Calculated properties

Q: What does MACE-MPA-0 (machine-learned potential) give for Na₂Pt [P6₃/mmc]?
A: The volume of the unit cell is 128.9 Å³ and the number of atoms in the cell is 6.

Task: estimate the HSE06 result for Cs₃AgH₄ [Imm2].
Answer: cell volume (Z = 2) 416.6 Å³ and volume per atom 26.04 Å³

Q: What does r²SCAN+rVV10 give for TcSb₂ [Pnnm]?
A: The unit-cell volume is 133.1 Å³ and the number of formula units Z is 2.

Q: What does PBE+D3(BJ) give for MgCu₂ [I4/mmm]?
A: The volume of the unit cell (Z = 2) is 80.90 Å³ and the volume per atom is 13.48 Å³.